{"formula": "La5LuIn2N2", "sg": "I4/mmm", "xc": "SCAN+rVV10", "unit cell volume (20 atoms) [Å³]": 509.8, "volume per atom [Å³]": 25.49}
{"formula": "orthorhombic AlZn2YSi", "sg": "Imm2", "xc": "r2SCAN+rVV10", "unit cell volume [Å³]": 173.8, "number of atoms in the cell": 10}